First-principles data

[r2SCAN meta-GGA] Ba₂Pd₂Si (Fdd2, No. 43): reflectivity (450 nm) = 42 %, reflectivity (550 nm) = 47 %, reflectivity (633 nm) = 57 %, reflectivity (650 nm) = 57 %